{"formula": "BaO8S2Zn", "sg": "P-3, No. 147", "xc": "DFT-r2SCAN", "1D u_rms(Ba) at 298 K [Å]": 0.095, "1D u_rms(Zn) at 298 K [Å]": 0.091, "1D u_rms(S) at 298 K [Å]": 0.081, "1D u_rms(O) at 298 K [Å]": 0.109}
{"formula": "AlGeRe", "sg": "I4mm, No. 107", "xc": "DFT-r2SCAN", "1D u_rms(Re) at 298 K [Å]": 0.047, "1D u_rms(Al) at 298 K [Å]": 0.063, "1D u_rms(Ge) at 298 K [Å]": 0.058}
{"formula": "AsHgO3", "sg": "P-31m, No. 162", "xc": "DFT-r2SCAN", "1D u_rms(Hg) at 298 K [Å]": 0.144, "1D u_rms(As) at 298 K [Å]": 0.070, "1D u_rms(O) at 298 K [Å]": 0.083}
{"formula": "GdVO4", "sg": "I41/a", "xc": "DFT-r2SCAN", "1D u_rms(Gd) at 298 K [Å]": 0.067, "1D u_rms(V) at 298 K [Å]": 0.064, "1D u_rms(O) at 298 K [Å]": 0.085}
{"formula": "BiMg2O6Y", "sg": "R3, No. 146", "xc": "DFT-r2SCAN", "1D u_rms(Y) at 298 K [Å]": 0.070, "1D u_rms(Bi) at 298 K [Å]": 0.057, "1D u_rms(Mg) at 298 K [Å]": 0.075, "1D u_rms(O) at 298 K [Å]": 0.078}
{"formula": "Cu3Si", "sg": "I4/mmm, No. 139", "xc": "DFT-r2SCAN", "1D u_rms(Cu) at 298 K [Å]": 0.083, "1D u_rms(Si) at 298 K [Å]": 0.079}
{"formula": "Zn(OH)F", "sg": "Pnma", "xc": "DFT-r2SCAN", "1D u_rms(Zn) at 298 K [Å]": 0.091, "1D u_rms(O) at 298 K [Å]": 0.094, "1D u_rms(H) at 298 K [Å]": 0.161, "1D u_rms(F) at 298 K [Å]": 0.104}
{"formula": "Bi2K8Se", "sg": "Immm, No. 71", "xc": "r²SCAN+rVV10", "1D u_rms(K) at 298 K [Å]": 0.209, "1D u_rms(Bi) at 298 K [Å]": 0.146, "1D u_rms(Se) at 298 K [Å]": 0.196}
{"formula": "ZrNi2Al5", "sg": "I4/mmm", "xc": "DFT-r2SCAN", "1D u_rms(Zr) at 298 K [Å]": 0.055, "1D u_rms(Ni) at 298 K [Å]": 0.074, "1D u_rms(Al) at 298 K [Å]": 0.074}
{"formula": "MnO7P2V", "sg": "C2, No. 5", "xc": "r²SCAN+U", "1D u_rms(Mn) at 298 K [Å]": 0.094, "1D u_rms(V) at 298 K [Å]": 0.074, "1D u_rms(P) at 298 K [Å]": 0.070, "1D u_rms(O) at 298 K [Å]": 0.101}
{"formula": "MgO4V2", "sg": "Cm, No. 8", "xc": "r²SCAN+U", "1D u_rms(Mg) at 298 K [Å]": 0.071, "1D u_rms(V) at 298 K [Å]": 0.064, "1D u_rms(O) at 298 K [Å]": 0.074}
{"formula": "Nb3Se4", "sg": "P6_3/m, No. 176", "xc": "DFT-r2SCAN", "1D u_rms(Nb) at 298 K [Å]": 0.070, "1D u_rms(Se) at 298 K [Å]": 0.075}
{"formula": "CaGeO3", "sg": "C2/c, No. 15", "xc": "DFT-r2SCAN", "1D u_rms(Ca) at 298 K [Å]": 0.088, "1D u_rms(Ge) at 298 K [Å]": 0.072, "1D u_rms(O) at 298 K [Å]": 0.095}
{"formula": "AgAlO8Si3", "sg": "P-1, No. 2", "xc": "DFT-r2SCAN", "1D u_rms(Ag) at 298 K [Å]": 0.173, "1D u_rms(Al) at 298 K [Å]": 0.084, "1D u_rms(Si) at 298 K [Å]": 0.083, "1D u_rms(O) at 298 K [Å]": 0.118}
{"formula": "monoclinic Pt3Si", "xc": "DFT-r2SCAN", "1D u_rms(Pt) at 298 K [Å]": 0.073, "1D u_rms(Si) at 298 K [Å]": 0.082}
{"formula": "Tm(SeO3)F", "sg": "P21/c", "xc": "DFT-r2SCAN", "1D u_rms(Tm) at 298 K [Å]": 0.071, "1D u_rms(Se) at 298 K [Å]": 0.073, "1D u_rms(O) at 298 K [Å]": 0.095, "1D u_rms(F) at 298 K [Å]": 0.102}